Computed values

Task: estimate the r2SCAN result for orthorhombic BaLi2AlS4 (space group I222).
Answer: unit cell volume 359.9 Å³, number of atoms in the cell 16 and volume per atom 22.50 Å³

Task: estimate the PBEsol result for FeCN2 (space group P63/mmc) (remark: not the ground state).
Answer: cell volume 78.02 Å³, number of formula units Z 2 and volume per atom 9.752 Å³